Simulation summary

Q: What does PBEsol give for monoclinic AuF6GaNa2 (C2/m)?
A: The ⟨dNN⟩ (Na site, 4-fold coordination) is 2.289 angstrom.